Simulation summary

r2SCAN meta-GGA gives PdTlBi2 in P4/nmm, #129 a net magnetic moment of 0.0 μB per atom.

DFT (PBE) predicts that Sr3Fe2O5(OH)2 in I4/mmm, #139 has a net magnetic moment of 0.0 μB per atom.